DFT results

r2SCAN predicts that ZrPt<sub>2</sub>Ge<sub>3</sub> (space group Pm) has a conventional cell volume (Z = 1) of 115.4 Å³. SG4 predicts that GeSi5 (space group C222) has a conventional cell volume of 485.7 Å³ and a number of atoms in the cell of 24. PBEsol predicts that Ta<sub>2</sub>Ru<sub>3</sub> (space group I4/mmm) has a conventional cell volume (Z = 2) of 153.5 Å³. r2SCAN+D3(BJ) gives BaMgS<sub>2</sub>O<sub>8</sub> (space group R-3) a conventional cell volume (hexagonal axes) of 449.2 Å³, a number of formula units Z of 3 and a volume per atom of 12.48 Å³. BEEF-vdW predicts that Cu<sub>4</sub>P<sub>6</sub>N<sub>12</sub>O (space group I-43m) has a conventional cell volume of 525.6 Å³ and a number of formula units Z of 2. r2SCAN+rVV10 gives LaRuZnB2 (space group I-4m2) a conventional cell volume (10 atoms) of 149.7 Å³. r2SCAN+rVV10 predicts that MgFeGe (space group P4/nmm) has a conventional cell volume of 94.80 Å³ and a number of atoms in the cell of 6. LDA predicts that SnGe<sub>2</sub>Se<sub>3</sub> (space group C2/m) has a conventional cell volume of 541.0 Å³ and a number of formula units Z of 4. OFR2 predicts that Cr<sub>2</sub>CN (space group Ama2) has a conventional cell volume of 260.0 Å³ and a number of atoms in the cell of 32. HISS predicts that BaNiO3 (space group P63mc) (remark: doubtful) has a conventional cell volume of 129.9 Å³ and a number of formula units Z of 2. PBE+D3(BJ) gives Al<sub>2</sub>B<sub>2</sub>N<sub>3</sub>As (space group Pmm2) a conventional cell volume of 106.4 Å³ and a number of atoms in the cell of 8. PBE gives Cu<sub>2</sub>Al<sub>3</sub> (space group P-3m1) a conventional cell volume of 74.95 Å³ and a number of formula units Z of 1. r2SCAN predicts that InGa<sub>4</sub>P<sub>2</sub>As<sub>3</sub> (space group Imm2) has a conventional cell volume of 455.5 Å³ and a number of formula units Z of 2. PBE gives Ge3Si3N8 (space group Cc) a conventional cell volume (56 atoms) of 655.7 Å³. r2SCAN+U gives columbite-type NiV2O6 (space group Pbcn) a conventional cell volume of 354.2 Å³, a number of formula units Z of 4 and a volume per atom of 9.840 Å³. vdW-DF-cx gives WC-type hafnium mononitride a conventional cell volume of 23.48 Å³, a number of atoms in the cell of 2 and a volume per atom of 11.74 Å³. LDA predicts that simple hexagonal germanium has a conventional cell volume of 17.92 Å³ and a number of atoms in the cell of 1. r2SCAN gives LaNb<sub>3</sub>O<sub>9</sub> (space group P-3c1) a conventional cell volume (26 atoms) of 361.4 Å³. PBE gives ZrO2 (space group P42/nmc) a conventional cell volume (Z = 2) of 69.29 Å³ and a volume per atom of 11.55 Å³. r2SCAN gives Li<sub>2</sub>ZnSi (space group F-43m) a conventional cell volume (16 atoms) of 217.3 Å³ and a volume per atom of 13.58 Å³. PBEsol predicts that Li3Lu2ScPt3Pb3 (space group Imm2) has a conventional cell volume of 437.0 Å³ and a number of atoms in the cell of 24. PBE+U gives SrGd<sub>2</sub>Nb<sub>2</sub>O<sub>9</sub> (space group Cmc2<sub>1</sub>) a conventional cell volume (Z = 4) of 796.3 Å³ and a volume per atom of 14.22 Å³. LDA predicts that Cd3Ga2O5Cl2 (space group I4/mmm) has a conventional cell volume (24 atoms) of 315.6 Å³. PET-OMat-S (machine-learned potential) gives CdHgSSe (space group P3m1) a conventional cell volume of 113.8 Å³ and a number of atoms in the cell of 4.